Calculated properties

## TlCeNiF6 (P-31c)
r²SCAN+U results
calculated electronic band gap: 2.3 eV

## Sb4O7 (P-1)
DFT-HSE06 results
calculated electronic band gap: 3.7 eV